[SCAN] CsMo₂O₈V (P-3m1, #164) (remark: other calculations of this phase find no net moment): net moment per formula unit = 2.00 μB